First-principles data

tetragonal Cu2LiSbS4 [I-42m, tetragonal] / DFT-r2SCAN / E_hull: 14 meV/atom / cohesive energy per atom: 3.50 eV atom⁻¹ / density: 3.97 g/cc / SOC-corrected formation energy: -0.532 eV atom⁻¹
monoclinic RuCoBiSrO6 [Pc, monoclinic] / r2SCAN+U / average volume of strontium atoms by Bader partitioning: 15.5 Å3 / average volume of bismuth atoms by Bader partitioning: 17.2 Å3 / average volume of cobalt atoms by Bader partitioning: 8.9 Å3 / average volume of ruthenium atoms by Bader partitioning: 9.8 Å3 / average volume of oxygen atoms by Bader partitioning: 12.1 Å3